crystal & symmetry & method & spin contribution to the magnetization [T] \\
\hline
cobalt nickel silicide (Co$_3$Ni$_3$Si$_2$) & R3m & r²SCAN with spin–orbit coupling & 0.76 \\